First-principles data

When PtBaSbO6 (P312) is calculated with DFT (r2SCAN), the absolute value of eQV_zz/h at the antimony nucleus is 120 MHz, the highest NQR transition frequency for Sb is 35.5 MHz, the oxygen electric field gradient (Vzz) is -11.3 ×10²¹ V/m², the ηQ(O) is 0.88, the absolute value of eQV_zz/h at the oxygen nucleus is 6.99 MHz and the highest NQR transition frequency for O is 1.89 MHz.